First-principles data

rigid-ion Morse (force field) gives ordered Ba0.25Sr0.75O (space group Pm-3m) an energy of mixing from SrO and BaO in the Fm-3m structure of 31.22 meV/atom.